First-principles data

SnTaMoS6 in P3m1, #156 by r2SCAN+rVV10 => heat of formation -0.80 eV/atom
Tl3BiCl6 in P4_2/m, #84 by r2SCAN+rVV10 => Bader volume averaged over Tl sites 30.1 Å^3, Bader volume averaged over Bi sites 19.7 Å^3, Bader volume averaged over Cl sites 30.0 Å^3